formula, space group, functional, electron effective mass [m_e]
N2 O8 Sn1 Sr1, C2/m, DFT (PBEsol), 0.64